formula; symmetry; theory; result
Fr2MnV2O6Br2; Cmm2; r2SCAN+U; energy offset ΔE to the next same-spin valence band 0.16 eV
α-PbCl2-type manganese(II) fluoride; -; r2SCAN+U; energy offset ΔE to the next same-spin valence band 0.02 eV
K2NaUBr6; P21/c; r2SCAN+U; "energy offset ΔE to the next same-spin valence band 0.00 eV; energy distance to the opposite-spin VBM 2.54 eV"
TlCaMnBr6; P-3; r2SCAN+U+rVV10; energy offset ΔE to the next same-spin valence band 0.16 eV
Sr2NbMoO6; P21/c; r2SCAN+U; energy offset ΔE to the next same-spin valence band 0.30 eV
Li3GdAs2; P-3m1; r2SCAN; energy offset ΔE to the next same-spin valence band 0.08 eV
Tl2BaRuF8; P2/m; r2SCAN; energy offset ΔE to the next same-spin valence band 0.67 eV
Cs2ReBr5Cl; I4mm; r2SCAN+rVV10; energy offset ΔE to the next same-spin valence band 0.11 eV